Computed values

At the HSE level, PtNiSrGe (space group P2/m, No. 10) (1/1 SL) (remark: doubtful: it includes the strain energy of another functional's geometry) shows a formation energy of -0.6 eV per atom. According to r²SCAN+rVV10, MnGeAsO (space group P4/nmm, No. 129) has a unscreened plasma energy of free electrons of 2.89 eV, a least unscreened plasma energy over polarisations of 0.69 eV, a lowest plasmon of 16.29 eV, a sunlight absorbed by an opaque piece of 63 %, a daylight through a 10 nm film of 47 % and a width of hyperbolic range of 0.02 eV. According to r²SCAN, Sr2Ni3Si2 (space group Pmma) has an interband ε2 (0.5 eV) of 46, an interband ε2 (0.75 eV) of 36, an interband ε2 (1 eV) of 25, an interband ε2 (1.25 eV) of 27, an interband ε2 (1.5 eV) of 23 and an interband ε2 (2 eV) of 12. At the GGA-PBEsol level, TaTi₄N₄(100) (space group I4/m, No. 87) (slab thickness = 10.0 Å) shows a surface energy of 2.6 J/m². According to r²SCAN, SnSSe (space group Cc, No. 9) has a lowest optical phonon at the zone centre (negative if imaginary) of 52.73 cm⁻¹, a mean lattice thermal conductivity at 300 K of 1.984 W/(m K) and a mean lattice thermal conductivity at 300 K with a single isotope of each element of 2.016 W/(m K). According to r²SCAN, YB4 (space group P4/mbm) (at 600 K) (remark: metallic, and in good metals electrons carry most of the heat; by r2SCAN, their part is 39 W/(m K) at 300 K; the lattice part leaves out scattering by electrons, so may be too high) has a lattice thermal conductivity of 17 W/(m K), an isotopically pure lattice thermal conductivity of 18 W/(m K), a lattice thermal conductivity in 100 nm grains of 9.4 W/(m K), a lattice thermal diffusivity of 5.1 mm²/s, an isochoric heat capacity of 3.43 MJ/(m³ K) and a heat capacity weighted anharmonic linewidth percent of frequency of 1.1. At the HSE level, Fr2ThBr6 (space group Fm-3m) shows a calculated least direct gap of 5.30 eV, a calculated band gap with spin-orbit coupling of 5.13 eV and a calculated least direct gap with spin-orbit coupling of 5.13 eV. At the HSE level, Ba2HgS5 (space group Pnma) shows a formation energy of -1.3 eV per atom. At the r²SCAN level, PdBa₂Ge₆ (space group P3̄m1, No. 164) shows a nearest neighbours (Pd–Ge) of 2.56 Å and a nearest neighbours (Ba–Ge) of 3.48 Å. According to r²SCAN, PdCu₂Rb₃F₉ (space group P3̄m1, No. 164) has a volume of 14 Å³ per atom. At the r²SCAN level, Sr3Ru2O7 (space group Ccce) shows a density of 6.09 g/cm³, an energy above competing phases of -1 meV/atom, a cohesive energy of 5.39 eV/atom and a states at Fermi level of 0.24 per eV per atom. At the r²SCAN level, a-Zn₀.₆₃In₀.₁₆Si₀.₁₁Sn₀.₁O₁.₂₉ (remark: a learned potential made the glass) shows a static dielectric constant of 12.460. At the r²SCAN level, the (104) surface of Ni3Pt5 (space group P4/mmm) (ending in Ni3Pt5 over Ni3Pt5) shows a moment within spheres of topmost atoms (Pt) of 0.22 μB and a moment within spheres of topmost atoms (Ni) of 1.17 μB. According to r²SCAN, IrBiP (space group P21/c) (at 600 K) has a lattice thermal conductivity (a) of 9.6 W/(m K), a lattice thermal conductivity (b) of 11 W/(m K) and a lattice thermal conductivity (c) of 10 W/(m K). At the r²SCAN level, GaPd₇As₂ (space group I4/mmm, No. 139) shows an absorption of a small sphere in water (400 to 700 nm) of 18 μm²/μm³ and an absorption of a small sphere in water (700 to 1350 nm) of 4.0 μm²/μm³. At the MS-B86bl level, Hf4ZrCo5 (space group P4/mmm) shows a net magnetic moment of 0.5 μB per atom. According to r²SCAN+U, GaCo₂YSr₂O₇ (space group Ima2, No. 46) has a hole mass (along c) of 0.73 m_e and a hole mass (along b) of 1.3 m_e. At the HSE06 with spin–orbit coupling level, electrons in Cs2Hg3Sn2S8 (space group P-1) shows a Seebeck coefficient at 600 K (doping 1e+18 per cm³) of -448 μV/K, a Seebeck coefficient at 600 K (doping 1e+19 per cm³) of -255 μV/K and a Seebeck coefficient at 600 K (doping 1e+20 per cm³) of -98 μV/K. At the PBEsol+SOC level, NbHfSi₂C₄ (space group P3m1, No. 156) (-0.75% isotropic strain within the (0001) plane) shows a density of states within about 0.2 eV of the Fermi level of 0.378 states/eV per atom. At the r²SCAN+rVV10 with HSE06 band edges level, P63mc AlN(10-10) on I4/mmm Rb2HgO2(101) shows a valence offset (film less substrate) of -0.301 eV and a conduction offset (film less substrate) of 1.95 eV. At the r²SCAN with hybrid band edges level, amorphous Nb0.7La0.3O2.2 on 4H-SiC (remark: a learned potential made the glass; this method failed a lab check: barrier for electrons) shows an electron barrier of -0.07 eV. According to r²SCAN, LaCoH6 (space group R-3m) has a lowest optical phonon at the zone centre (negative if imaginary) of 98.06 cm⁻¹, a mean electronic relative permittivity of 6.494, a long-wavelength refractive index (mean over directions) of 2.548 and a birefringence (extraordinary less ordinary index) of 0.053. At the r²SCAN+U level, Ti₆CrO₁₂ (space group P1̄, No. 2) shows a magnetisation of 0.36 T. According to PET-OMat-S (machine-learned potential), the point defect Ag_Cd in cubic rubidium trifluorocadmate (1 of 7 replaced) has a substitution energy of 3.2 eV.